Computed values

According to r²SCAN shifted to the HSE06 gap, orthorhombic TlNbWO₆ in #74 has a refractive index at long wavelengths of 2.28, an electronic permittivity of 5.20, a refractive index at 589 nm of 2.39, a birefringence at long wavelengths of 0.030, a birefringence at 589 nm of 0.032 and a Abbe number of 17.

According to r2SCAN, Al8Sn in I4/mmm has a density of 3.60 g/cm³, an energy above competing phases of 109 meV/atom, a cohesive energy of 3.45 eV/atom and a states at Fermi level of 0.40 per eV per atom.

According to r²SCAN+SOC, hexagonal La₂O₂Se in #194 has a r2SCAN gap with the coupling of 2.47 eV.

At the r2SCAN level, rhombohedral YbCo₃ in #166 shows a resistivity times mean free path along worst axis of 23.0 ×10⁻¹⁶ Ω m² and a spin polarisation of current of 71 %.

According to r2SCAN, orthorhombic HfVP in #62 has a permittivity at 633 nm (ε1) of 3.0 and a permittivity at 633 nm (ε2) of 20.

At the r2SCAN level, tetragonal AgCuPO₄ in #82 shows a distance to the next valence band of its spin of 0.00 eV.

At the r²SCAN+rVV10 level, trigonal BiPtTe in #156 shows a states at Fermi level with spin-orbit coupling of 0.42 per eV per atom.

At the r2SCAN level, trigonal MoAlSi in #153 shows an interband ε2 (3 eV) of 15 and an interband ε2 (5 eV) of 18.